DFT results

MnFePd4Ga2 (space group P4/mmm) was studied in r²SCAN, where its EFG Vzz (Mn) equals -0.16 ×10²¹ V/m², its EFG asymmetry parameter η at the Mn site equals 0.00, its magnitude of CQ(Mn) equals 1.26 MHz, its highest ν_NQR(Mn) equals 0.378 MHz, its EFG Vzz (Fe) equals 2.07 ×10²¹ V/m² and its EFG asymmetry parameter η at the Fe site equals 0.00.
InZrTe2 (space group R3m) was studied in r2SCAN+rVV10, where its EFG Vzz (In) equals 1.49 ×10²¹ V/m², its EFG asymmetry parameter η at the In site equals 0.00, its magnitude of CQ(In) equals 27.8 MHz, its highest ν_NQR(In) equals 4.63 MHz, its EFG Vzz (Zr) equals -4.07 ×10²¹ V/m² and its EFG asymmetry parameter η at the Zr site equals 0.00.
hexagonal Al5C3N (space group P63mc, hexagonal) was studied in r²SCAN, where its EFG Vzz (N) equals -1.05 ×10²¹ V/m², its EFG asymmetry parameter η at the N site equals 0.00, its magnitude of CQ(N) equals 0.518 MHz and its highest ν_NQR(N) equals 0.389 MHz.
Ti3Pd4Zn2 (space group C2/m) was studied in r²SCAN, where its EFG Vzz (Zn) equals 0.79 ×10²¹ V/m², its EFG asymmetry parameter η at the Zn site equals 0.82, its magnitude of CQ(Zn) equals 2.34 MHz and its highest ν_NQR(Zn) equals 0.637 MHz.